At the HSE06 with spin–orbit coupling level, holes in the valence band of BaMg5Si3 in Cmcm, #63 shows a Seebeck coefficient at 900 K (doping 1e+18 per cm³) of -4 μV/K, a Seebeck coefficient at 900 K (doping 1e+19 per cm³) of 12 μV/K, a Seebeck coefficient at 900 K (doping 1e+20 per cm³) of 123 μV/K and a Seebeck coefficient at 900 K (doping 1e+21 per cm³) of 86 μV/K.

According to r²SCAN with spin–orbit coupling, n-type carriers in InRhO3 perovskite (remark: The undoped crystal's own electrons and holes change the coefficient by 10 μV/K or more up to 10¹⁹ per cm³ at 900 K, and the second set's often at heavier doping and lower temperature too. Those values hang on the gap, and on giving electrons and holes the same relaxation time. r2SCAN usually makes a gap too narrow. HSE06 gives these bands a gap of 2.17 eV) has a Seebeck coefficient at 900 K (doping 1e+18 per cm³) of -378 μV/K, a Seebeck coefficient at 900 K (doping 1e+19 per cm³) of -562 μV/K, a Seebeck coefficient at 900 K (doping 1e+20 per cm³) of -392 μV/K and a Seebeck coefficient at 900 K (doping 1e+21 per cm³) of -208 μV/K.

According to HSE06 with spin–orbit coupling, holes in the valence band of GaAl3N4 in P-43m, #215 has a Seebeck coefficient at 900 K (doping 1e+18 per cm³) of 843 μV/K, a Seebeck coefficient at 900 K (doping 1e+19 per cm³) of 645 μV/K, a Seebeck coefficient at 900 K (doping 1e+20 per cm³) of 447 μV/K and a Seebeck coefficient at 900 K (doping 1e+21 per cm³) of 251 μV/K.

According to r²SCAN with spin–orbit coupling, holes in Bi3O4F in P2/c has a Seebeck coefficient at 900 K (doping 1e+18 per cm³) of 721 μV/K, a Seebeck coefficient at 900 K (doping 1e+19 per cm³) of 522 μV/K, a Seebeck coefficient at 900 K (doping 1e+20 per cm³) of 324 μV/K and a Seebeck coefficient at 900 K (doping 1e+21 per cm³) of 128 μV/K.

At the r²SCAN with spin–orbit coupling level, holes in the valence band of Sr2GeTe2S2 in P21/m, #11 (remark: The undoped crystal's own electrons and holes change the coefficient by 10 μV/K or more up to 10¹⁸ per cm³ at 600 K and up to 10¹⁹ at 900 K, and the second set's often at heavier doping and lower temperature too. Those values hang on the gap, and on giving electrons and holes the same relaxation time. r2SCAN usually makes a gap too narrow. HSE06 gives these bands a gap of 0.99 eV) shows a Seebeck coefficient at 900 K (doping 1e+19 per cm³) of 342 μV/K, a Seebeck coefficient at 900 K (doping 1e+20 per cm³) of 191 μV/K and a Seebeck coefficient at 900 K (doping 1e+21 per cm³) of 60 μV/K.

According to r²SCAN with spin–orbit coupling, holes in La2MgPtO6 in P21/c has a Seebeck coefficient at 900 K (doping 1e+18 per cm³) of 766 μV/K, a Seebeck coefficient at 900 K (doping 1e+19 per cm³) of 568 μV/K, a Seebeck coefficient at 900 K (doping 1e+20 per cm³) of 370 μV/K and a Seebeck coefficient at 900 K (doping 1e+21 per cm³) of 178 μV/K.

According to HSE06, n-type carriers in BaTi5O11 in P21/c, #14 has a Seebeck coefficient at 900 K (doping 1e+18 per cm³) of -749 μV/K, a Seebeck coefficient at 900 K (doping 1e+19 per cm³) of -550 μV/K, a Seebeck coefficient at 900 K (doping 1e+20 per cm³) of -353 μV/K and a Seebeck coefficient at 900 K (doping 1e+21 per cm³) of -163 μV/K.

At the r²SCAN with spin–orbit coupling level, holes in the valence band of BaMg(SO4)2 in R-3, #148 (remark: The holes are so heavy that they may hop rather than move in bands, which the calculation assumes) shows a Seebeck coefficient at 900 K (doping 1e+18 per cm³) of 877 μV/K, a Seebeck coefficient at 900 K (doping 1e+19 per cm³) of 679 μV/K, a Seebeck coefficient at 900 K (doping 1e+20 per cm³) of 480 μV/K and a Seebeck coefficient at 900 K (doping 1e+21 per cm³) of 284 μV/K.

According to HSE06 with spin–orbit coupling, holes in Bi3AsTe6 in R3m has a Seebeck coefficient at 900 K (doping 1e+20 per cm³) of 134 μV/K.

At the HSE06 with spin–orbit coupling level, holes in the valence band of Ba2Ti7O16 in R-3, #148 shows a Seebeck coefficient at 900 K (doping 1e+18 per cm³) of 837 μV/K, a Seebeck coefficient at 900 K (doping 1e+19 per cm³) of 639 μV/K, a Seebeck coefficient at 900 K (doping 1e+20 per cm³) of 440 μV/K and a Seebeck coefficient at 900 K (doping 1e+21 per cm³) of 242 μV/K.

According to r²SCAN with spin–orbit coupling, holes in the valence band of ZnGe2F6 in C2/c, #15 has a Seebeck coefficient at 900 K (doping 1e+18 per cm³) of 721 μV/K, a Seebeck coefficient at 900 K (doping 1e+19 per cm³) of 523 μV/K, a Seebeck coefficient at 900 K (doping 1e+20 per cm³) of 326 μV/K and a Seebeck coefficient at 900 K (doping 1e+21 per cm³) of 142 μV/K.

According to HSE06 with spin–orbit coupling, holes in the valence band of Ca5Te4Se in Immm, #71 has a Seebeck coefficient at 900 K (doping 1e+18 per cm³) of 584 μV/K, a Seebeck coefficient at 900 K (doping 1e+19 per cm³) of 387 μV/K, a Seebeck coefficient at 900 K (doping 1e+20 per cm³) of 204 μV/K and a Seebeck coefficient at 900 K (doping 1e+21 per cm³) of 63 μV/K.

According to r²SCAN with spin–orbit coupling, n-type carriers in Li(NH3)B3H8 in Cc, #9 has a Seebeck coefficient at 900 K (doping 1e+18 per cm³) of -734 μV/K, a Seebeck coefficient at 900 K (doping 1e+19 per cm³) of -536 μV/K, a Seebeck coefficient at 900 K (doping 1e+20 per cm³) of -339 μV/K and a Seebeck coefficient at 900 K (doping 1e+21 per cm³) of -148 μV/K.

At the HSE06 with spin–orbit coupling level, holes in the valence band of AgIn3P2Te2 in P-4m2, #115 shows a Seebeck coefficient at 900 K (doping 1e+18 per cm³) of 140 μV/K, a Seebeck coefficient at 900 K (doping 1e+19 per cm³) of 483 μV/K, a Seebeck coefficient at 900 K (doping 1e+20 per cm³) of 309 μV/K and a Seebeck coefficient at 900 K (doping 1e+21 per cm³) of 133 μV/K.

At the r²SCAN with spin–orbit coupling level, n-type carriers in C4H14O6P2Sn in P21/c, #14 shows a Seebeck coefficient at 900 K (doping 1e+18 per cm³) of -740 μV/K, a Seebeck coefficient at 900 K (doping 1e+19 per cm³) of -541 μV/K, a Seebeck coefficient at 900 K (doping 1e+20 per cm³) of -343 μV/K and a Seebeck coefficient at 900 K (doping 1e+21 per cm³) of -145 μV/K.

At the r²SCAN with spin–orbit coupling level, electrons in defect chalcopyrite CdGa2Te4 in I-4 shows a Seebeck coefficient at 900 K (doping 1e+18 per cm³) of -663 μV/K, a Seebeck coefficient at 900 K (doping 1e+19 per cm³) of -466 μV/K, a Seebeck coefficient at 900 K (doping 1e+20 per cm³) of -276 μV/K and a Seebeck coefficient at 900 K (doping 1e+21 per cm³) of -122 μV/K.